Calculated properties

We ran LDA on YPo (Fm-3m, #225) and found that its cell volume is 237.5 Å³ and its number of atoms in the cell is 8.